First-principles data

Calculations on the (110) face of Pd5Al6 (space group #12) (film thickness 11.0 Å) with DFT (r2SCAN) yield a surface energy γ of 1.67 J/m2.
Calculations on the (100) surface of Mo3Pd2N (space group P4132) (ending in half a plane of MoN over Pd) with DFT (r2SCAN) yield a surface energy γ of 2.75 J/m2.
Calculations on the (010) face of ZnInNS (space group #29) with DFT (r2SCAN) yield a surface energy γ of 0.52 J/m2.
Calculations on the (210) surface of SrGaAlTe4 (space group P4/nbm) with r²SCAN+rVV10 yield a surface energy γ of 0.45 J/m2.
Calculations on the (110) face of CrFe2Al (space group #123) (film thickness 3.9 Å) with DFT (PBEsol) (remark: doubtful) yield a surface energy γ of 2.57 J/m2.
With r²SCAN+rVV10, we obtain for the (001) face of Na2S (space group #62) a surface energy γ of 0.52 J/m2.
With SevenNet-l3i5 (machine-learned potential), we obtain for the (10-11) surface of Ca4Se3 (space group R-3m) (7.1 Å film) a surface energy γ of 0.70 J/m2.
Calculations on the (001) face of K5CuO2(O2) (space group #9) with r²SCAN+U (remark: may be polar) yield a surface energy γ of 0.37 J/m2.
Calculations on the (101) face of Li2B2S5 (space group #63) with DFT (r2SCAN) yield a surface energy γ of 0.19 J/m2.
With DFT (PBEsol), we obtain for the (103) face of LaTi3NbN5 (space group #59) a surface energy γ of 1.35 J/m2.
With DFT (r2SCAN), we obtain for the (211) face of Nb3Ir2SnO (space group #227) a surface energy γ of 1.86 J/m2.
With DFT (PBEsol), we obtain for the (11-20) face of LaRhCuZn (space group #160) (film thickness 8.5 Å) a surface energy γ of 1.29 J/m2.